Simulation summary

DFT-PBE run on NiRuSi4 in P4/mmm, #123 finished: unit cell volume (Z = 1) = 85.50 Å³
PBE+D3(BJ) run on ZrPtS4 in P2/m, #10 finished: unit cell volume = 117.8 Å³, number of atoms in the cell = 6, volume per atom = 19.64 Å³
PET-OMAD-S+D3(BJ) (machine-learned potential) run on Ga8Sb7P in F-43m finished: unit cell volume = 1688 Å³, number of atoms in the cell = 64
DFT-PBEsol run on Ba2CuZn in P63/mmc, #194 finished: unit cell volume (8 atoms) = 283.1 Å³
revTPSS run on bcc V finished: unit cell volume = 26.20 Å³, number of atoms in the cell = 2
HISS run on RuB2 in Pmmn, #59 finished: unit cell volume = 52.31 Å³, number of atoms in the cell = 6, volume per atom = 8.718 Å³
r²SCAN+D4 run on BiGaSe3 in Ama2, #40 finished: unit cell volume = 583.2 Å³, number of atoms in the cell = 20
PET-OMat-S (machine-learned potential) run on AuCu3-type ScIn3 finished: unit cell volume = 94.07 Å³, number of atoms in the cell = 4, volume per atom = 23.52 Å³
BLYP run on Li2TaNbO6 in I4mm, #107 finished: unit cell volume = 262.3 Å³, number of formula units Z = 2, volume per atom = 13.12 Å³
DFT-PBE run on Zr3W3Al2C4 in P-3m1, #164 finished: unit cell volume (12 atoms) = 166.2 Å³
vdW-DF-C09 run on Cd2AgIn in F-43m, #216 finished: unit cell volume = 326.4 Å³, number of atoms in the cell = 16
DFT (r2SCAN) run on LaFe5O12 in P-31m, #162 finished: unit cell volume = 188.3 Å³, number of formula units Z = 1
r²SCAN+U run on P3-type NaCoO2 finished: unit cell volume (hexagonal axes) = 113.0 Å³, number of formula units Z = 3
DFT (r2SCAN) run on Ti2FeNiRh2Al2 in P-4m2, #115 finished: unit cell volume (Z = 1) = 106.2 Å³
vdW-DF2 run on MgZn4S3Se2 in R3m finished: unit cell volume (hexagonal axes) = 707.6 Å³, number of formula units Z = 3
PET-OMat-S (machine-learned potential) run on CaCu4In in F-43m, #216 finished: unit cell volume = 381.4 Å³, number of atoms in the cell = 24
DFT-PBEsol run on YSc2AlN4 in P2/m, #10 finished: unit cell volume (Z = 1) = 91.59 Å³, volume per atom = 11.45 Å³
GFN1-xTB (tight binding) run on Sn2CSi5 in Pm, #6 finished: unit cell volume (8 atoms) = 162.4 Å³
hybrid DFT (HSE06) run on CsLaMgTe2S in Cmc21, #36 finished: unit cell volume (24 atoms) = 937.0 Å³
hybrid DFT (HSE06) run on CoRu3 in P4/mmm, #123 finished: unit cell volume = 49.92 Å³, number of formula units Z = 1
DFT-PBEsol run on Cu2CoAl2 in I4/mmm finished: unit cell volume = 126.2 Å³, number of formula units Z = 2, volume per atom = 12.62 Å³
PET-OMAD-S+D3(BJ) (machine-learned potential) run on SnTeS4 in P2/m, #10 finished: unit cell volume (Z = 1) = 129.5 Å³, volume per atom = 21.59 Å³
r²SCAN+rVV10 run on Na2SiTe3 in P-1, #2 finished: unit cell volume = 369.2 Å³, number of atoms in the cell = 12
PBEsol, at 300 K with vibrations, on the crystal relaxed again in that run on Be in P63/mmc, #194 finished: unit cell volume = 16.02 Å³, number of atoms in the cell = 2
PET-MAD-S 1.6 (machine-learned potential) run on K4Li3AgSe4 in I-42m, #121 finished: unit cell volume (Z = 2) = 599.8 Å³
hybrid DFT (HSE06) run on MnFe2O4 in R3m, #160 finished: unit cell volume (hexagonal axes) = 459.9 Å³, number of formula units Z = 6
DFT-PBEsol run on PaTaMo2 in Fm-3m finished: unit cell volume = 284.5 Å³, number of atoms in the cell = 16, volume per atom = 17.78 Å³
DFT (r2SCAN) run on LiZn2GaSe4 in I-42m, #121 finished: unit cell volume (16 atoms) = 366.6 Å³
DFT (r2SCAN) run on Sc3Co4Al in I4/mmm, #139 finished: unit cell volume = 230.4 Å³, number of atoms in the cell = 16
DFT (r2SCAN) run on Pd5Cd in C2/m, #12 finished: unit cell volume = 186.5 Å³, number of atoms in the cell = 12, volume per atom = 15.54 Å³
SevenNet-l3i5 (machine-learned potential) run on IrCu3Al3 in R3m, #160 finished: unit cell volume (hexagonal axes) = 286.7 Å³, number of atoms in the cell = 21, volume per atom = 13.65 Å³
r²SCAN+rVV10 run on MgZn2Br6 in C2/c finished: unit cell volume (36 atoms) = 976.7 Å³